Calculated properties

NaCrSSe (R3m)
functional: PBE
cell volume (hexagonal axes, Z = 3): 234.6 Å³

LiMg₂NCl₂ (P3̄m1, No. 164)
functional: r2SCAN
cell volume V: 87.12 Å³
number of formula units Z: 1

Ag₂HfIrO₅ (P2₁/c, No. 14)
functional: r2SCAN
unit cell volume (36 atoms): 441.7 Å³

CaIrIn₄ (Pmma, No. 51)
functional: vdW-DF2
cell volume V (12 atoms): 315.7 Å³

NbTi₃CN₃ (P3m1, No. 156)
functional: r²SCAN+D3(BJ)-ATM
volume of the conventional unit cell (Z = 1): 81.66 Å³

WTi₂C₂Si (P6₃/mmc, No. 194)
functional: WC
unit-cell volume: 142.0 Å³
number of atoms in the cell: 12
volume per atom: 11.83 Å³

SrCa₅Ag₆ (P2/m, No. 10)
functional: r2SCAN
volume of the unit cell (Z = 1): 309.4 Å³

LaYO3 (Ibca)
functional: r2SCAN
cell volume: 1330 Å³
number of formula units Z: 16

CaInI₃ (R3m, No. 160)
functional: AM05
cell volume (hexagonal axes): 714.2 Å³
number of formula units Z: 3
volume per atom: 47.62 Å³

ZrSnO₄ (Cmmm, No. 65)
functional: r2SCAN
conventional cell volume: 150.4 Å³
number of atoms in the cell: 12
volume per atom: 12.53 Å³

Pt3Rh6Se16 (P2/m)
functional: r²SCAN+rVV10
conventional cell volume: 522.0 Å³
number of formula units Z: 1

HfNb₂MoC₄ (C2/m, No. 12)
functional: r2SCAN
cell volume V (16 atoms): 180.5 Å³

Pd₅C₃Bi (P3̄, No. 147)
functional: r2SCAN
cell volume V (72 atoms): 1035 Å³
volume per atom: 14.38 Å³

CdZn₃S₂Se₂ (Cm, No. 8)
functional: Stillinger-Weber (force field)
cell volume V: 361.3 Å³
number of formula units Z: 2

Tb₂CdTl₃ (P3m1, No. 156)
functional: r2SCAN
unit cell volume (6 atoms): 156.8 Å³

Ta2WAu (P4/nmm)
functional: PBEsol
unit cell volume (Z = 2): 134.9 Å³
volume per atom: 16.86 Å³

SrGaAlS4 (P4/nbm)
functional: Hartree-Fock
unit-cell volume: 368.6 Å³
number of atoms in the cell: 14

TaNO (C2/m)
functional: r2SCAN
cell volume (24 atoms): 324.4 Å³

TiO2 (P42/nmc)
functional: LDA
volume of the unit cell: 56.11 Å³
number of formula units Z: 2

BaBe₁₁As₂P₆ (I4̄m2, No. 119)
functional: r²SCAN+rVV10
conventional cell volume (Z = 2): 585.6 Å³

Mg2NdSi2 (P4/mmm)
functional: SOGGA
conventional cell volume: 101.3 Å³
number of atoms in the cell: 5
volume per atom: 20.25 Å³

Al₃O₄F (Cc, No. 9)
functional: r2SCAN
unit cell volume (32 atoms): 286.1 Å³

Zr₃NbCu₂ (P4/mmm, No. 123)
functional: PET-MAD-S 1.6 (machine-learned potential)
cell volume V (6 atoms): 110.0 Å³

B₂PAs (I4̄2d, No. 122)
functional: PBEsol
unit cell volume (Z = 4): 200.6 Å³

RbCd3HgAs3 (Pmm2)
functional: PBE
unit cell volume (8 atoms): 225.6 Å³

Na5CuAs2 (R-3m)
functional: MACE-MPA-0 (machine-learned potential)
volume of the conventional unit cell (hexagonal axes): 546.3 Å³
number of formula units Z: 3

MnFe₃ (P6̄m2, No. 187)
functional: MEAM (force field)
unit cell volume (4 atoms): 47.59 Å³

Ga5NP3As (Imm2)
functional: LDA
unit cell volume: 363.8 Å³
number of atoms in the cell: 20
volume per atom: 18.19 Å³

pyrochlore erbium stannate
functional: r2SCAN
unit cell volume: 1101 Å³
number of atoms in the cell: 88
volume per atom: 12.51 Å³

ZrPo (P6₃/mmc, No. 194)
functional: PET-MAD-S 1.6 (machine-learned potential)
volume of the unit cell (Z = 2): 103.6 Å³

CuNbAl₂ (P4/mmm, No. 123)
functional: PET-OMAD-S (machine-learned potential)
unit cell volume (Z = 1): 58.58 Å³
volume per atom: 14.64 Å³

tetragonal copper manganese arsenide
functional: r2SCAN
unit-cell volume (Z = 2): 90.60 Å³